Calculations on BaFe2ZrO6 (barium iron zirconium oxide) (space group P4/mmm) with LDA (remark: another spin order may be lower) yield a net moment m per formula unit of 4.63 μB.
Calculations on Cs2MnSnTe4 (cesium manganese tin telluride) (space group Fddd) with r2SCAN+rVV10 yield a net magnetisation of 0.00 μB per formula unit.